Calculated properties

formula; symmetry; theory; longitudinal speed of sound in a polycrystal [km/s]; transverse speed of sound in a polycrystal [km/s]; elastic Debye temperature [K]
HfZrCo4; F-43m; MACE-MPA-0 (machine-learned potential); 4.833; 2.156; 302.5